DFT results

cubic BaCl2 (Fm-3m)
functional: PBEsol
unit cell volume: 377.0 Å³
number of formula units Z: 4

LaNi9Si2 (I41/amd)
functional: PBE
unit cell volume: 602.9 Å³
number of formula units Z: 4

AgCu6In (P-6m2)
functional: r2SCAN
unit cell volume: 107.0 Å³
number of atoms in the cell: 8

bcc Mo
functional: PBE+SOC
unit cell volume: 31.74 Å³
number of atoms in the cell: 2